compound & space group & system & theory & remark & result \\
\hline
Pt3 Ru1 & P4/nmm & at 2.5 GPa & DFT-r2SCAN & - & electronic density of states near the Fermi level (within about 0.2 eV) 1.231 states/eV per atom \\
Cl8 Ge2 Mg1 Pb1 & P-1 & - & r2SCAN+rVV10 & - & in-plane electron mass 1.3 m_0; density-of-states mass of conduction electrons 1.7 m_0; N$_c$ at 300 K 5.7e+19 cm⁻³; CB1–CB2 separation 0.17 eV; hole effective mass m$_p$* 2.2 m_0; m$_h$* (∥ layers) 2.8 m_0 \\
Ca7AlRu16O48 & Cm & (010) surface & DFT-r2SCAN & perhaps lowered by a distortion & γ$_{surf}$ 1.36 J/m2 \\
Au3 In1 Pd2 & Fddd & - & DFT-r2SCAN & - & mean Pd Bader volume 16.4 Å³; mean Au Bader volume 18.1 Å³; mean In Bader volume 14.9 Å³ \\
Cr1 O12 P2 Sn2(101) & P-1 & - & HSE06, as a correction to r2SCAN+rVV10 & - & E$_{vac}$ − E$_{VBM}$ (HSE06) 9.91 eV; surface electron affinity (EA) from the HSE06 hybrid functional 6.30 eV \\
Ba1 F2 Fe1 O4 P1 & P2$_1$/c & - & r2SCAN+U & - & shortest P–O bond length 1.52 Å; shortest Fe–F bond length 1.93 Å; shortest Fe–O bond length 1.95 Å; shortest Ba–F bond length 2.67 Å \\
Ga2 Ni9 Sn1 & P4/mmm & - & DFT-r2SCAN & - & total spin moment (SOC included) 2.32 μB per formula unit \\
PdCuAu & I4mm & - & DFT-r2SCAN & - & mean Pd Bader volume 15.5 Å³; mean Cu Bader volume 10.8 Å³; mean Au Bader volume 17.5 Å³ \\